- α-Al2O3 [R-3c], Cl on O's site next to Mg on Al's site: r2SCAN metastable transition level above valence band (+2/+1) -0.07 eV, metastable transition level above valence band (+1/0) -0.08 eV
- chalcopyrite CuBSe2 [I-42d], at 6 GPa: SCAN calculated band gap 1.59 eV